Computed values

HSE run on Al5N2P2Sb (space group R3m), at the lattice parameters of Ga5N2P2Sb finished: theoretical VBM–CBM gap = 0.00 eV